When NbPd<sub>5</sub>P in P4/mmm, #123 is calculated with r²SCAN, the ρ × λ (worst axis) is 34.5 ×10⁻¹⁶ Ω m² and the transport spin polarization is 3 %.
We ran r²SCAN on La5ScMg6 in Cmmm and found that its ρ × λ (worst axis) is 27.7 ×10⁻¹⁶ Ω m² and its transport spin polarization is -9 %.
When Pd<sub>12</sub>Au<sub>3</sub>Sb in P4/mmm, #123 is calculated with r²SCAN, the ρ × λ (worst axis) is 12.2 ×10⁻¹⁶ Ω m² and the transport spin polarization is 1 %.
We ran r²SCAN on Ca5Al2Sb in I4/mcm and found that its ρ × λ (worst axis) is 50.8 ×10⁻¹⁶ Ω m² and its transport spin polarization is -14 %.
We ran r²SCAN on TiV<sub>5</sub>Pd<sub>2</sub> in P-4m2, #115 and found that its ρ × λ (worst axis) is 19.4 ×10⁻¹⁶ Ω m².
When NpMoC<sub>2</sub> in Pnma, #62 is calculated with r²SCAN, the ρ × λ (worst axis) is 44.0 ×10⁻¹⁶ Ω m².
We ran r2SCAN+rVV10 on La<sub>8</sub>As<sub>3</sub>NSe<sub>4</sub> in R-3m, #166 and found that its ρ × λ (worst axis) is 32.7 ×10⁻¹⁶ Ω m².
When K3SnAs3 in Cm is calculated with r2SCAN+rVV10, the ρ × λ (worst axis) is 311 ×10⁻¹⁶ Ω m².
When GdVB<sub>4</sub> in Pbam, #55 is calculated with r²SCAN, the ρ × λ (worst axis) is 60.7 ×10⁻¹⁶ Ω m² and the transport spin polarization is 9 %.
We ran r²SCAN on La<sub>2</sub>RuAu in Amm2, #38 and found that its ρ × λ (worst axis) is 22.0 ×10⁻¹⁶ Ω m².
When ordered Mg<sub>0.5</sub>Zn<sub>0.5</sub>Au<sub>7</sub> in P4/mmm, #123 is calculated with r²SCAN, the ρ × λ (worst axis) is 10.7 ×10⁻¹⁶ Ω m².
We ran r²SCAN on Ti9Ta4Al11 in Cmmm and found that its ρ × λ (worst axis) is 26.2 ×10⁻¹⁶ Ω m² and its transport spin polarization is 6 %.